Ca4HfN4 [P-1], (01-1) surface, ending in Ca over N
functional: DFT (r2SCAN)
bulk CBM minus lowest unoccupied surface-state energy: 0.56 eV
mean of the two principal surface stresses (tension positive): 0.8 N/m

CsBaTaS4 [P21/m]
functional: r²SCAN+rVV10
elastic constant C11: 22.5 GPa
elastic constant C12: 8.4 GPa
elastic constant C13: 13.4 GPa
elastic constant C22: 41.7 GPa
elastic constant C23: 9.4 GPa
elastic constant C33: 32.8 GPa